Y2GaAl2 [C2/m] | r2SCAN | second-order elastic constant C44: 74.4 GPa | second-order elastic constant C55: 43.2 GPa | second-order elastic constant C66: 55.8 GPa | second-order elastic constant C15: 2.6 GPa | second-order elastic constant C25: 0.5 GPa | second-order elastic constant C35: 4.6 GPa
B2 Ba2 S6 Zn1 [C2/m] | r2SCAN (remark: elastically unstable) | second-order elastic constant C46: 7.4 GPa
Mn1 S2 Se2 Ti1 V1 [Cm] | r2SCAN and PBEsol+U | second-order elastic constant C11: 109 GPa | second-order elastic constant C12: 39.1 GPa | second-order elastic constant C13: 32.6 GPa | second-order elastic constant C22: 130 GPa | second-order elastic constant C23: 34.5 GPa | second-order elastic constant C33: 118 GPa
Co1 Mn2 Se4 [C2/m] | r2SCAN | second-order elastic constant C46: 1.0 GPa